DFT results

crystal  symmetry  functional  HSE06+SOC band gap [eV]  signed inversion gap at the HSE06 level (positive if normal, negative if inverted) [eV]  HSE06 topologically non-trivial gap [eV]
SnSe  P63/mmc  HSE06 with spin-orbit coupling  0.00  -1.11  0.00